Simulation summary

* bismuth(III) iodide (R3̄c, rhombohedral): r2SCAN+rVV10, with polar phonons by Feynman's polaron effective mass of the large electron polaron 0.516 m_0, effective mass of the large hole polaron 0.422 m_0
* NaLi₂BiO₄ (Cmmm, orthorhombic): PBEsol, with polar phonons by Feynman's polaron effective mass of the large electron polaron 0.614 m_0